{"formula": "Ag₂InMg₄", "sg": "R3̄m, #166", "xc": "r²SCAN", "remark": "metallic, and in good metals electrons carry most of the heat", "bulk over shear modulus": 2.77, "longitudinal sound speed [km/s]": 3.94, "transverse sound speed [km/s]": 1.94, "mean sound speed [km/s]": 2.18, "Debye temperature [K]": 236, "minimum lattice thermal conductivity [W/(m K)]": 0.57}
{"formula": "alpha-PbCl2-type manganese difluoride", "xc": "r²SCAN+U", "net moment [μB/atom]": 0.00}
{"formula": "BeGeN2", "sg": "I-42d", "xc": "SevenNet-0 (machine-learned potential)", "bulk modulus [GPa]": 197}
{"formula": "IOPaSe", "sg": "R3m, #160", "xc": "r²SCAN+rVV10", "electron mass (in the ab plane) [m_e]": 9.2, "electron mass (along c) [m_e]": 5.7}